Computed values

ordered Ta₀.₅Nb₀.₅Mo₃ in Amm2 / DFT (r2SCAN) / plasma frequency 6.51 eV / rms Fermi velocity 8.10 ×10⁵ m/s / resistivity times mean free path 10.0 ×10⁻¹⁶ Ω m² / lowest plasma frequency 6.04 eV / highest plasma frequency 6.78 eV / resistivity times mean free path along best axis 9.50 ×10⁻¹⁶ Ω m²
VFe₅Al₂ in I4/mmm / DFT (r2SCAN) / plasma frequency 4.04 eV / rms Fermi velocity 3.60 ×10⁵ m/s / resistivity times mean free path 12.5 ×10⁻¹⁶ Ω m² / lowest plasma frequency 3.47 eV / highest plasma frequency 4.30 eV / resistivity times mean free path along best axis 11.8 ×10⁻¹⁶ Ω m²
Ni3IrZn4 in Pmmm / DFT (r2SCAN) / plasma frequency 4.57 eV / rms Fermi velocity 6.18 ×10⁵ m/s / resistivity times mean free path 16.0 ×10⁻¹⁶ Ω m² / lowest plasma frequency 4.27 eV / highest plasma frequency 4.87 eV / resistivity times mean free path along best axis 13.0 ×10⁻¹⁶ Ω m²
Sr₂PdPt in P4/mmm / DFT (r2SCAN) / plasma frequency 2.90 eV / rms Fermi velocity 5.69 ×10⁵ m/s / resistivity times mean free path 38.0 ×10⁻¹⁶ Ω m² / lowest plasma frequency 2.64 eV / highest plasma frequency 3.36 eV / resistivity times mean free path along best axis 34.6 ×10⁻¹⁶ Ω m²
Y₂HfAlN in P4/mmm / DFT (r2SCAN) / plasma frequency 3.99 eV / rms Fermi velocity 4.22 ×10⁵ m/s / resistivity times mean free path 13.6 ×10⁻¹⁶ Ω m² / lowest plasma frequency 3.63 eV / highest plasma frequency 4.16 eV / resistivity times mean free path along best axis 12.8 ×10⁻¹⁶ Ω m²
AgAu7In2Bi2 in C2/m / DFT (r2SCAN) / plasma frequency 5.36 eV / rms Fermi velocity 7.84 ×10⁵ m/s / resistivity times mean free path 14.6 ×10⁻¹⁶ Ω m² / lowest plasma frequency 4.00 eV / highest plasma frequency 5.93 eV / resistivity times mean free path along best axis 12.0 ×10⁻¹⁶ Ω m²
Pt₆Cu₅ in P1̄ / DFT (r2SCAN) / plasma frequency 3.67 eV / rms Fermi velocity 3.17 ×10⁵ m/s / resistivity times mean free path 13.2 ×10⁻¹⁶ Ω m² / lowest plasma frequency 3.36 eV / highest plasma frequency 3.98 eV / resistivity times mean free path along best axis 12.4 ×10⁻¹⁶ Ω m²
Y₃ScZn₂ in Pmc2₁ / DFT (r2SCAN) / plasma frequency 1.31 eV / rms Fermi velocity 2.43 ×10⁵ m/s / resistivity times mean free path 75.1 ×10⁻¹⁶ Ω m² / lowest plasma frequency 1.17 eV / highest plasma frequency 1.46 eV / resistivity times mean free path along best axis 59.3 ×10⁻¹⁶ Ω m²
La₂MgCu₄Si₃ in P4̄m2 / DFT (r2SCAN) / plasma frequency 4.10 eV / rms Fermi velocity 5.36 ×10⁵ m/s / resistivity times mean free path 16.7 ×10⁻¹⁶ Ω m² / lowest plasma frequency 3.57 eV / highest plasma frequency 4.35 eV / resistivity times mean free path along best axis 14.4 ×10⁻¹⁶ Ω m²
TbRu₃B₂ in P6/mmm / DFT (r2SCAN) / plasma frequency 4.51 eV / rms Fermi velocity 4.18 ×10⁵ m/s / resistivity times mean free path 11.2 ×10⁻¹⁶ Ω m² / lowest plasma frequency 4.00 eV / highest plasma frequency 5.39 eV / resistivity times mean free path along best axis 8.90 ×10⁻¹⁶ Ω m²
TiFeP in Pnma / DFT (r2SCAN) / plasma frequency 2.20 eV / rms Fermi velocity 2.02 ×10⁵ m/s / resistivity times mean free path 22.6 ×10⁻¹⁶ Ω m² / lowest plasma frequency 1.91 eV / highest plasma frequency 2.40 eV / resistivity times mean free path along best axis 19.1 ×10⁻¹⁶ Ω m²
Ni₂Pt in Immm / DFT (r2SCAN) / plasma frequency 6.54 eV / rms Fermi velocity 4.26 ×10⁵ m/s / resistivity times mean free path 6.13 ×10⁻¹⁶ Ω m² / lowest plasma frequency 6.34 eV / highest plasma frequency 6.88 eV / resistivity times mean free path along best axis 5.63 ×10⁻¹⁶ Ω m²
AcNiGa₂ in Cmmm / DFT (r2SCAN) / plasma frequency 3.60 eV / rms Fermi velocity 3.83 ×10⁵ m/s / resistivity times mean free path 15.8 ×10⁻¹⁶ Ω m² / lowest plasma frequency 1.95 eV / highest plasma frequency 4.19 eV / resistivity times mean free path along best axis 11.9 ×10⁻¹⁶ Ω m²
KTl in P6₃/mmc / DFT (r2SCAN) / plasma frequency 0.79 eV / rms Fermi velocity 2.60 ×10⁵ m/s / resistivity times mean free path 222 ×10⁻¹⁶ Ω m² / lowest plasma frequency 0.27 eV / highest plasma frequency 0.95 eV / resistivity times mean free path along best axis 154 ×10⁻¹⁶ Ω m²
PaPtCu in P6₃/mmc / DFT (r2SCAN) / plasma frequency 3.24 eV / rms Fermi velocity 3.39 ×10⁵ m/s / resistivity times mean free path 18.0 ×10⁻¹⁶ Ω m² / lowest plasma frequency 2.90 eV / highest plasma frequency 3.83 eV / resistivity times mean free path along best axis 14.2 ×10⁻¹⁶ Ω m²
Nb₄CS₅ in C2/m / DFT (r2SCAN) / plasma frequency 2.69 eV / rms Fermi velocity 5.01 ×10⁵ m/s / resistivity times mean free path 35.6 ×10⁻¹⁶ Ω m² / lowest plasma frequency 0.71 eV / highest plasma frequency 4.41 eV / resistivity times mean free path along best axis 14.0 ×10⁻¹⁶ Ω m²
La4Te3S in Cmmm / r²SCAN+rVV10 / plasma frequency 2.42 eV / rms Fermi velocity 4.07 ×10⁵ m/s / resistivity times mean free path 36.7 ×10⁻¹⁶ Ω m² / lowest plasma frequency 1.84 eV / highest plasma frequency 2.99 eV / resistivity times mean free path along best axis 25.2 ×10⁻¹⁶ Ω m²
platinum digermanide (PtGe₂) in P1̄ / DFT (r2SCAN) / plasma frequency 4.41 eV / rms Fermi velocity 7.05 ×10⁵ m/s / resistivity times mean free path 19.4 ×10⁻¹⁶ Ω m² / lowest plasma frequency 3.15 eV / highest plasma frequency 5.59 eV / resistivity times mean free path along best axis 12.8 ×10⁻¹⁶ Ω m²
Ca₃Cu₂Ga₃ in Cmcm / DFT (r2SCAN) / plasma frequency 3.36 eV / rms Fermi velocity 3.94 ×10⁵ m/s / resistivity times mean free path 19.0 ×10⁻¹⁶ Ω m² / lowest plasma frequency 2.57 eV / highest plasma frequency 4.06 eV / resistivity times mean free path along best axis 13.6 ×10⁻¹⁶ Ω m²
Ba₂PdAl₇ in P4̄m2 / DFT (r2SCAN) / plasma frequency 3.74 eV / rms Fermi velocity 5.07 ×10⁵ m/s / resistivity times mean free path 19.7 ×10⁻¹⁶ Ω m² / lowest plasma frequency 2.96 eV / highest plasma frequency 4.08 eV / resistivity times mean free path along best axis 16.5 ×10⁻¹⁶ Ω m²
La3IrGa in C2/m / DFT (r2SCAN) / plasma frequency 2.20 eV / rms Fermi velocity 2.38 ×10⁵ m/s / resistivity times mean free path 26.4 ×10⁻¹⁶ Ω m² / lowest plasma frequency 1.89 eV / highest plasma frequency 2.38 eV / resistivity times mean free path along best axis 23.9 ×10⁻¹⁶ Ω m²
MnNi₄Zn₇ in P1̄ / DFT (r2SCAN) / plasma frequency 3.62 eV / rms Fermi velocity 3.68 ×10⁵ m/s / resistivity times mean free path 15.0 ×10⁻¹⁶ Ω m² / lowest plasma frequency 3.30 eV / highest plasma frequency 3.92 eV / resistivity times mean free path along best axis 12.9 ×10⁻¹⁶ Ω m²
ScMn7Fe5 in Cm / DFT (r2SCAN) / plasma frequency 2.04 eV / rms Fermi velocity 1.94 ×10⁵ m/s / resistivity times mean free path 27.5 ×10⁻¹⁶ Ω m² / lowest plasma frequency 1.81 eV / highest plasma frequency 2.18 eV / resistivity times mean free path along best axis 24.7 ×10⁻¹⁶ Ω m²